Computed values

Compound; Symmetry; Method; Band gap pressure coefficient [meV/GPa]; Theoretical V(dE_g/dV) [eV]; Theoretical volume deformation potential of the minimum direct band gap [eV]; Hydrostatic bulk modulus [GPa]
zinc thiogallate; P4̄2m, No. 111; r²SCAN; 79.0; -4.58; -4.58; 58.0
C4H12Br4CuN2; C2/c; r²SCAN+rVV10; -14.0; 0.22; 0.23; 16.0